Calculations on hexagonal Y-Pd-Ga compound Y3PdGa5 (P-62m, #189) with DFT (r2SCAN) yield a V/N of 19.7 A^3/atom.

With hybrid DFT (HSE06), we obtain for Au2GeSSe2 (Cmc21) (remark: doubtful: it relaxed to a cell whose proportions differ from the given one's by over 8%) a ΔEf of -0.21 eV per atom.

Calculations on trigonal LaPdCrO6 (lanthanum palladium chromium oxide) (P-31c, #163) with DFT (r2SCAN) yield an electric field gradient Vzz at La of -5.65 ×10²¹ V/m², an asymmetry parameter of the electric field gradient at La of 0.00, an unsigned quadrupole coupling constant (QCC) of La of 28.1 MHz, a highest-frequency La NQR line of 6.03 MHz, an electric field gradient Vzz at Cr of -7.84 ×10²¹ V/m² and an asymmetry parameter of the electric field gradient at Cr of 0.00.

Calculations on Fm-3m Rh(100) on Pnma SrSnO3(010) with r²SCAN+rVV10 yield a shortest film–substrate distance of 2.12 Å and a dipole potential step across the interface of 0.62 eV.

With hybrid DFT (HSE06), we obtain for AgRhF6 (P21/c) a computed smallest direct band-gap energy Eg,dir of 1.54 eV.

Calculations on tetragonal SrCaFe2As2F2 (P4mm, #99) (at 300 K) with DFT (r2SCAN) yield a phonon frequency below which 50% of the heat is carried of 65 cm^-1 and a phonon frequency below which 90% of the heat is carried of 201 cm^-1.

Calculations on tetragonal Ba-Mg-In compound BaMg6In2 (P4/mmm, #123) with DFT (r2SCAN) yield a real part of the dielectric constant at a wavelength of 633 nm of -16 and an Im(ε) at 633 nm of 20.

With DFT-PBEsol, we obtain for trigonal BaAlGeH (P3m1, #156) (+1.5% uniaxial strain along [0001], other dimensions held) (remark: doubtful) a low-frequency dielectric constant of 20.4.

Calculations on KZn2(BO3)Cl2 (R32) with DFT (r2SCAN) yield an electron effective mass of 0.51 m_0.

Calculations on hexagonal La-Ni compound LaNi2 (P6/mmm, #191) with DFT (r2SCAN) yield a ħω_p (intraband, unscreened) of 2.97 eV, a minimum unscreened plasma energy over polarizations of 2.90 eV, a lowest-energy plasmon of 9.54 eV, an opaque-surface solar absorptance α_sol of 42 %, a luminous transmittance T_lum for a 10 nm thin film of 18 % and an energy width ΔE of the hyperbolic window of 0.00 eV.

With r²SCAN+D3(BJ), we obtain for orthorhombic CaS2 (calcium sulfide) (Pna21, #33) an elastic-constant Debye temperature TD of 351.2 K.

With DFT (r2SCAN), we obtain for La replacing Hf next to B replacing Si in tetragonal HfSiO4 (I41/amd, #141) an acceptor ionization energy (0/-) of 0.56 eV and a (-/2-) defect level above the top of the valence band of 1.10 eV.

With hybrid DFT (HSE06), we obtain for hexagonal LaRhP (lanthanum rhodium phosphide) (P63/mmc, #194) (remark: doubtful: the average over energy may be far from the value at the Fermi level itself, and can even change the other way) a near-Fermi-level density of states (DOS, window half-width ≈ 0.2 eV) of 0.560 states/eV per atom.

Calculations on monoclinic Y2Ir2Ge (yttrium iridium germanide) (C2/c, #15) with derived from r²SCAN and from the RPA on formation and cohesion (on r²SCAN's orbitals) yield a formation energy difference (RPA − DFT) of 0.01 eV per atom.

Calculations on triclinic C32H28Cl2CuN4O2 (P-1, #2) with hybrid DFT (HSE06) yield a maximum absolute local magnetic moment on Cu (atomic-sphere integration) of 0.67 μB.

With DFT (r2SCAN), we obtain for rhombohedral Y-Ru-Cu-Zn compound Y4Ru2CuZn (R-3m, #166) a small-sphere absorption in water over the 400–700 nm range of 20 μm²/μm³ and a small-sphere absorption in water over the 700–1350 nm range of 7.1 μm²/μm³.